We ran GAM on VCsF₃ (Pm3̄m, no. 221) and found that its magnetic moment per formula unit is 0.00 μB.
When Pd₅Ni₂ (C2/m, no. 12) is calculated with GGA-PBEsol (remark: another spin order may be lower), the magnetic moment per formula unit is 3.33 μB.
When Hg₂V (I4/mmm, no. 139) is calculated with WC, the magnetic moment per formula unit is 0.00 μB.
We ran optB88-vdW on Ni₆PtPd (P4/mmm, no. 123) and found that its magnetic moment per formula unit is 4.74 μB.
We ran r²SCAN on Al₃ScO₆ (Pna2₁, no. 33) and found that its magnetic moment per formula unit is 0.00 μB.
We ran GGA-PBEsol on Al₄Mn (Im3̄m, no. 229) and found that its magnetic moment per formula unit is 0.00 μB.
We ran r²SCAN on MoNbTiB₂ (Pmc2₁, no. 26) and found that its magnetic moment per formula unit is 0.00 μB.
We ran r2SCAN+rVV10 on MgSb₂I₂ (P3̄m1, no. 164) and found that its magnetic moment per formula unit is 0.00 μB.
We ran r²SCAN on La2AgPdO6 (P-1) and found that its magnetic moment per formula unit is 1.0 μB.
We ran r²SCAN on NiCaGe₂ (Cmcm, no. 63) and found that its magnetic moment per formula unit is 0.00 μB.
We ran GGA-PBEsol on cubic TiEuO₃ (remark: other calculations of this phase find no net moment) and found that its magnetic moment per formula unit is 6.83 μB.
When VCsS₂ (C2/c, no. 15) is calculated with HSE, the magnetic moment per formula unit is 0.01 μB.